Calculated properties

AlNb6As (Pm-3); DFT-LDA; cell volume V 131.8 Å³; number of formula units Z 1
Nb2Rh4ZnHg (Cmmm); MS1; volume of the conventional unit cell 242.5 Å³; number of formula units Z 2; volume per atom 15.16 Å³
AuLaN (P4/nmm); PET-OMat-S (machine-learned potential); cell volume (6 atoms) 111.7 Å³
PtTiSi (F-43m); DFT (r2SCAN); cell volume V (12 atoms) 202.0 Å³
Co3CuO6 (R3); DFT (PBE); volume of the conventional unit cell (hexagonal axes) 269.1 Å³; number of atoms in the cell 30
AgRbSe (P4/nmm); DFT (r2SCAN); unit-cell volume 169.6 Å³; number of formula units Z 2; volume per atom 28.27 Å³
1T-ZrS2; PET-OMAD-S+D3(BJ) (machine-learned potential); cell volume 61.28 Å³; number of atoms in the cell 3; volume per atom 20.43 Å³
CaCl2 (Fm-3m); DFT (PBE); conventional cell volume 306.6 Å³; number of atoms in the cell 12
Mg5S4Te (I-4); DFT (r2SCAN); conventional cell volume 489.0 Å³; number of formula units Z 2
SrCu4Ga6 (P-6m2); DFT (r2SCAN); unit-cell volume (Z = 1) 178.0 Å³; volume per atom 16.18 Å³
Pb3HfTi2O9 (Cmmm); SevenNet-0 (machine-learned potential); unit cell volume (Z = 2) 396.3 Å³
Mg4Na2KCsAs4 (I4mm); DFT (r2SCAN); conventional cell volume 657.0 Å³; number of formula units Z 2
Bi2Te3 (R-3m); GFN1-xTB (tight binding); volume of the conventional unit cell (hexagonal axes) 459.2 Å³; number of formula units Z 3; volume per atom 30.62 Å³
In2Te3 (R-3c); PET-OMAD-S (machine-learned potential); unit cell volume (hexagonal axes) 958.6 Å³; number of formula units Z 6
ordered Mo0.5W0.5GeSi (Cmmm); DFT (PBEsol); unit cell volume 169.2 Å³; number of atoms in the cell 12
CuNiRu (I4mm); MACE-MPA-0 (machine-learned potential); cell volume 73.64 Å³; number of formula units Z 2; volume per atom 12.27 Å³
Cd2MgO3 (Immm); N12; unit-cell volume 141.4 Å³; number of formula units Z 2
In2CuKS4 (R3m); r2SCAN+rVV10; unit cell volume (hexagonal axes) 511.9 Å³; number of formula units Z 3; volume per atom 21.33 Å³
BaEuCu2Se2F2 (P4mm); PET-OMat-S (machine-learned potential); unit cell volume (8 atoms) 155.8 Å³
stishovite (SiO2) (P42/mnm); DFT (PBE); unit cell volume (6 atoms) 48.87 Å³; volume per atom 8.145 Å³
PuFr2Cl6 (P-3m1); r2SCAN+rVV10; cell volume 292.2 Å³; number of formula units Z 1
Bi2Ca2Sr2Se (I4/mmm); DFT (PBEsol); unit-cell volume 487.2 Å³; number of formula units Z 2; volume per atom 34.80 Å³
Sr2CaGa2P4 (P1); DFT (r2SCAN); unit cell volume 433.5 Å³; number of formula units Z 2
AgBaSi (P6_3/mmc); AM05; unit cell volume 162.2 Å³; number of formula units Z 2; volume per atom 27.03 Å³